First-principles data

Compound & Space group & Method & NN U–N separation [Å] & NN U–P separation [Å] \\
\hline
U$_2$PN$_2$ & P$\bar{3}$m1 & r²SCAN & 2.28 & 2.86 \\